When Co4NiCu in P3m1 is calculated with EAM (force field), the volume of the conventional unit cell (Z = 1) is 67.28 Å³. When BiLa3Sc4O12 in P1 is calculated with PBEsol, the volume of the conventional unit cell (Z = 1) is 264.1 Å³. When ordered GaP0.25As0.5Sb0.25 in R3m is calculated with vdW-DF-cx, the volume of the conventional unit cell (hexagonal axes) is 584.8 Å³, the number of atoms in the cell is 24 and the volume per atom is 24.37 Å³. When ZrGeTe3 in Pnma is calculated with r2SCAN+rVV10, the volume of the conventional unit cell (20 atoms) is 635.8 Å³. We ran r2SCAN on ThInPo in P4/nmm and found that its volume of the conventional unit cell (6 atoms) is 187.7 Å³. When Co4V3TiSi4 in Pm is calculated with PBEsol, the volume of the conventional unit cell (Z = 1) is 142.9 Å³. We ran PBEsol on Hf2N2S in P-3m1 and found that its volume of the conventional unit cell is 70.09 Å³ and its number of atoms in the cell is 5. We ran r2SCAN+U on Mo2O8S in P2_1 and found that its volume of the conventional unit cell is 622.6 Å³, its number of formula units Z is 4 and its volume per atom is 14.15 Å³. We ran rev-vdW-DF2 on HgCdOCl2 in P3m1 and found that its volume of the conventional unit cell is 115.5 Å³, its number of atoms in the cell is 5 and its volume per atom is 23.09 Å³. We ran PBEsol on Cd2SeTe in P3m1 and found that its volume of the conventional unit cell is 248.6 Å³ and its number of formula units Z is 2. When TcNb2 in I4/mmm is calculated with r2SCAN, the volume of the conventional unit cell is 100.2 Å³, the number of formula units Z is 2 and the volume per atom is 16.70 Å³. We ran PET-OMat-S (machine-learned potential) on Ag2CoNb4 in Cmmm and found that its volume of the conventional unit cell (Z = 2) is 237.0 Å³. When NiFe3 in I4/mmm is calculated with r2SCAN, the volume of the conventional unit cell is 186.7 Å³ and the number of formula units Z is 4. We ran LDA on BC8 carbon and found that its volume of the conventional unit cell is 86.52 Å³ and its number of atoms in the cell is 16. We ran PBEsol on beryllium molybdate in F-43m and found that its volume of the conventional unit cell (Z = 4) is 472.8 Å³. We ran PBE on Co2ScB2 in I4/mmm and found that its volume of the conventional unit cell is 102.1 Å³, its number of formula units Z is 2 and its volume per atom is 10.21 Å³. We ran r2SCAN on GaScCu2O4 in P-3m1 and found that its volume of the conventional unit cell (8 atoms) is 94.45 Å³. When Ga2ZnPd2Y in P-3m1 is calculated with PBEsol, the volume of the conventional unit cell (6 atoms) is 102.7 Å³. We ran PBEsol on B20 AlPt and found that its volume of the conventional unit cell (Z = 4) is 115.8 Å³. When TiKCl3 in C2/c is calculated with r2SCAN+U+rVV10, the volume of the conventional unit cell (20 atoms) is 507.2 Å³ and the volume per atom is 25.36 Å³. We ran PBE on TlCs2Br3 in P-3m1 and found that its volume of the conventional unit cell (6 atoms) is 235.7 Å³. When CdZn4S3Se2 in R3m is calculated with PET-MAD-S 1.6 (machine-learned potential), the volume of the conventional unit cell (hexagonal axes, 30 atoms) is 658.0 Å³. When Ge3Si3N8 in P-6 is calculated with PBE, the volume of the conventional unit cell is 164.2 Å³ and the number of formula units Z is 1. We ran r2SCAN+SOC on PtYP in P-6m2 and found that its volume of the conventional unit cell (Z = 1) is 56.94 Å³ and its volume per atom is 18.98 Å³. When SiZrCN in P4/mmm is calculated with PET-OMAD-S (machine-learned potential), the volume of the conventional unit cell (Z = 1) is 44.01 Å³. We ran PBEsol on Ti2ScKO6 in Amm2 and found that its volume of the conventional unit cell is 234.4 Å³ and its number of formula units Z is 2. We ran r2SCAN on molybdenum trioxide in P6/mmm and found that its volume of the conventional unit cell (Z = 3) is 178.5 Å³ and its volume per atom is 14.88 Å³. When Ag3Cu9Ti4 in Pm-3m is calculated with MACE-MPA-0 (machine-learned potential), the volume of the conventional unit cell is 227.0 Å³ and the number of atoms in the cell is 16. When ZnTe in F-43m is calculated with HSEsol, the volume of the conventional unit cell (Z = 4) is 223.8 Å³. When Sc2ZrNiCu2Ga3 in Cm is calculated with SevenNet-0 (machine-learned potential), the volume of the conventional unit cell is 586.0 Å³ and the number of formula units Z is 4. We ran vdW-DF3-opt2 on tin monoxide in Cmce and found that its volume of the conventional unit cell (Z = 8) is 287.4 Å³. We ran r2SCAN on Sc6Al2O in Fm-3m and found that its volume of the conventional unit cell is 688.1 Å³ and its number of atoms in the cell is 36.